DFT results

| Compound | Symmetry | Method | Remark | Magnetic moment per formula unit [μB] |
|---|---|---|---|---|
| NaFeBO<sub>3</sub> | C2/c | PBE+U | - | 0.00 |
| InGaO<sub>2</sub> | R-3m | r²SCAN | - | 0.00 |
| Sr<sub>3</sub>LaCo<sub>2</sub>Ta<sub>2</sub>O<sub>12</sub> | Pm | r2SCAN+U | - | 0.00 |
| MnCo2As | Fm-3m | r²SCAN | - | 6.0 |
| MoNiP | P-62m | r²SCAN | - | 0.00 |
| AgBiS<sub>2</sub> | I4<sub>1</sub>/amd | GGA-PBE | - | 0.00 |
| MgHf<sub>3</sub>Os<sub>2</sub>Cu | I4mm | r²SCAN | - | 0.00 |
| Gd<sub>2</sub>CuAuGe<sub>2</sub> | Pmc2<sub>1</sub> | r²SCAN | - | 0.03 |
| SnSi<sub>9</sub> | P2/c | r2SCAN+rVV10 | - | 0.00 |
| Ta2AlC MAX phase | P63/mmc | r²SCAN | - | 0.00 |
| Ba3In2Sn2 | Pmma | r²SCAN | - | 0.00 |
| LaNi4Si4 | Cmcm | r²SCAN | - | 0.00 |
| CoFe | P4/mmm | GGA-PBEsol | - | 3.92 |
| YSb<sub>3</sub>Te<sub>6</sub> | R3m | r²SCAN | - | 0.00 |
| CsMgI<sub>3</sub> | P6<sub>3</sub>/mmc | r2SCAN+rVV10 | - | 0.00 |
| Sr2Cu2CoO2S2 | I4/mmm | GGA-PBEsol | other calculations of this phase find no net moment | 1.81 |